At the HSEsol level, CaGeZn (#194) shows a unit-cell volume of 127.5 Å³ and a number of atoms in the cell of 6.

At the LDA level, Au₄O₄V (#121) shows a unit-cell volume of 261.5 Å³, a number of formula units Z of 2 and a volume per atom of 14.53 Å³.

At the r2SCAN level, B₂K₂O₆Zr (#166) shows a unit-cell volume (hexagonal axes) of 424.1 Å³ and a number of atoms in the cell of 33.

According to vdW-DF2, CuPt₇ (#225) has a unit-cell volume of 543.0 Å³ and a number of formula units Z of 4.

At the PBEsol level, Sc8BiSbTe6 (Immm) shows a unit-cell volume of 791.4 Å³ and a number of atoms in the cell of 32.

According to r2SCAN, CSi₇Sn₈ (#160) has a unit-cell volume (hexagonal axes) of 1238 Å³ and a number of atoms in the cell of 48.

At the r2SCAN+D3(BJ) level, AsBrMg₂ (#160) shows a unit-cell volume (hexagonal axes, Z = 3) of 336.5 Å³.

According to MACE-MPA-0 (machine-learned potential), HfO₆Pb₂Ti (#107) has a unit-cell volume of 275.0 Å³, a number of formula units Z of 2 and a volume per atom of 13.75 Å³.

At the HISS level, Ba₃Bi₂Cl₃SbSr₃ (#8) shows a unit-cell volume (Z = 2) of 927.4 Å³ and a volume per atom of 38.64 Å³.

At the PBEsol level, CoGePtSi (#26) shows a unit-cell volume (8 atoms) of 109.4 Å³.

According to SevenNet-0 (machine-learned potential), Au₃Ga₃Hf₂ (#38) (remark: doubtful: it relaxed to a cell whose proportions differ from the given one's by over 8%) has a unit-cell volume (16 atoms) of 287.2 Å³.

According to r2SCAN, Al₄MnSe₈Zn (#5) has a unit-cell volume of 690.2 Å³, a number of formula units Z of 2 and a volume per atom of 24.65 Å³.

At the r2SCAN+rVV10 level, HgSe₄TeZn₄ (#44) shows a unit-cell volume of 492.0 Å³ and a number of formula units Z of 2.

At the PBE level, Ag₃Ni₃Sn₂ (#25) shows a unit-cell volume of 128.9 Å³ and a number of atoms in the cell of 8.

According to PET-OMat-S (machine-learned potential), MgSeTe₂Zn₂ (#44) has a unit-cell volume (12 atoms) of 346.4 Å³.

According to PBEsol, TiTa3Si2C6 (P3m1) has a unit-cell volume of 150.9 Å³ and a number of atoms in the cell of 12.